DFT results

crystal  method  interface spacing [Å]
SiO$_2$(001) (α-cristobalite type) covered by Ag(111)  r2SCAN+rVV10  1.87
TiO2-terminated cubic perovskite-structured BaTiO$_3$(001) covered by Sn(100)  r2SCAN+rVV10  2.34
Mo-terminated rhombohedral MoB2-structured MoB$_2$(0001) covered by Ta(110)  r2SCAN+rVV10  2.35
Pt(111) on ZrO2(−111) (baddeleyite structure)  r2SCAN+rVV10  1.64
Hf-terminated orthorhombic perovskite-structured SrHfO$_3$(101) covered by Rh(001)  r2SCAN+rVV10  2.03
Pd(111) on BeO(11−20) (wurtzite structure)  r2SCAN+rVV10  2.23
Fe(110) on MgF2(101) (rutile structure)  r2SCAN+rVV10  2.14
Au(111) on ZnTiO3(0001) (ilmenite structure)  r2SCAN+rVV10  2.31
Bi(0001) on Li2O(111) (antifluorite structure)  r2SCAN+rVV10  2.90
Pb(111) on ZrSiO4(100) (zircon structure)  r2SCAN+rVV10  2.48
orthorhombic perovskite-structured CaSnO$_3$(001) covered by Ag(111)  r2SCAN+rVV10  2.07